Compound & Symmetry & Functional & Remark & Result \\
\hline
W$_{2}$MoGeSi$_{5}$ & Cm & DFT-PBE & - & unit cell volume (Z = 2) 250.8 Å³; volume per atom 13.93 Å³ \\
Sr2FeCo2NiP4 & P-4m2 & DFT-r2SCAN & - & unit cell volume 168.0 Å³; number of formula units Z 1; volume per atom 16.80 Å³ \\
CaIrO$_{4}$ & P2$_{1}$/c & DFT-r2SCAN & - & unit cell volume 141.3 Å³; number of atoms in the cell 12 \\
Ba$_{4}$PbSn$_{5}$O$_{15}$ & P4/mmm & MACE-MPA-0 (machine-learned potential) & - & unit cell volume (Z = 1) 363.1 Å³ \\
V2CrMn5B2 & P4/mbm & DFT-r2SCAN & - & unit cell volume 220.2 Å³; number of atoms in the cell 20 \\
SiH & R$\bar{3}$m & r²SCAN+D3(BJ) & - & unit cell volume (hexagonal axes, Z = 6) 188.9 Å³ \\
BaLaFeO$_{4}$ & I4mm & DFT-PBEsol & doubtful & unit cell volume 194.0 Å³; number of formula units Z 2; volume per atom 13.85 Å³ \\
InAsS$_{3}$Se & P1 & DFT-r2SCAN & - & unit cell volume 163.7 Å³; number of formula units Z 1 \\
HfZrSn$_{2}$S$_{8}$ & Pm & PBE+D3(BJ) & - & unit cell volume 268.1 Å³; number of formula units Z 1 \\
TiP$_{2}$S$_{8}$Cl$_{2}$ & P2$_{1}$/c & r²SCAN+rVV10 & - & unit cell volume (Z = 4) 1280 Å³ \\
Ti$_{3}$Sn$_{7}$O$_{20}$ & Cmmm & DFT-HSE06 & - & unit cell volume (60 atoms) 690.0 Å³ \\
β-PdCu & - & DFT-PBE & - & unit cell volume 27.42 Å³; number of formula units Z 1 \\
SnSi3 & P-4m2 & PET-OMat-S (machine-learned potential) & - & unit cell volume (4 atoms) 95.26 Å³ \\
AuSbS$_{3}$ & Pmmm & r²SCAN+rVV10 & - & unit cell volume (Z = 1) 118.1 Å³; volume per atom 23.62 Å³ \\
Li$_{5}$PdSe & P4/mmm & DFT-r2SCAN & - & unit cell volume (7 atoms) 112.4 Å³ \\
mercury telluride & P3$_{2}$21 & AM05 & - & unit cell volume 169.8 Å³; number of atoms in the cell 6 \\
Be$_{2}$SnSiP$_{4}$ & I$\bar{4}$ & DFT-r2SCAN & - & unit cell volume 292.0 Å³; number of formula units Z 2; volume per atom 18.25 Å³ \\
Ta$_{4}$SeS & P4mm & r²SCAN+D4 & - & unit cell volume 108.5 Å³; number of atoms in the cell 6 \\
TaNb2Mo2Rh & I4mm & r²SCAN+SOC & - & unit cell volume 395.0 Å³; number of atoms in the cell 24 \\
CaPd$_{5}$In$_{2}$ & I4/mmm & DFT-r2SCAN & - & unit cell volume (16 atoms) 279.0 Å³; volume per atom 17.44 Å³ \\
MgNiH$_{2}$ & P4/mmm & DFT-r2SCAN & - & unit cell volume 33.68 Å³; number of formula units Z 1 \\
W$_{3}$MoS$_{4}$Te$_{4}$ & Cm & r²SCAN+rVV10 & - & unit cell volume 544.7 Å³; number of formula units Z 2 \\
lithium tin trichloride & Pm & SCAN & - & unit cell volume 138.2 Å³; number of formula units Z 1 \\
HfScIn & P4/nmm & DFT-PBEsol & - & unit cell volume (Z = 2) 136.8 Å³; volume per atom 22.81 Å³ \\
Mg2CdHgTe4 & Cm & MACE-MPA-0 (machine-learned potential) & - & unit cell volume 573.2 Å³; number of formula units Z 2 \\
B$_{3}$AsO$_{6}$ & P2$_{1}$2$_{1}$2$_{1}$ & r²SCAN+rVV10 & - & unit cell volume 514.4 Å³; number of formula units Z 4 \\
InGaSeS$_{2}$ & Cmc2$_{1}$ & r²SCAN+rVV10 & - & unit cell volume 466.8 Å³; number of formula units Z 4 \\
Sn$_{2}$GeC$_{5}$ & P3m1 & DFT (LDA) & - & unit cell volume (Z = 1) 97.34 Å³ \\
Cd$_{4}$S$_{3}$Te & C2/c & DFT-PBEsol & - & unit cell volume 693.1 Å³; number of atoms in the cell 32 \\
Ta$_{3}$ZnN & Cmcm & SevenNet-l3i5 (machine-learned potential) & - & unit cell volume 292.0 Å³; number of formula units Z 4 \\
CdHg$_{2}$Zn$_{2}$Te$_{5}$ & R3m & Stillinger-Weber (force field) & - & unit cell volume (hexagonal axes) 1888 Å³; number of formula units Z 6 \\
BaPbTi$_{2}$O$_{6}$ & Pmm2 & DFT-PBE & - & unit cell volume 138.8 Å³; number of atoms in the cell 10 \\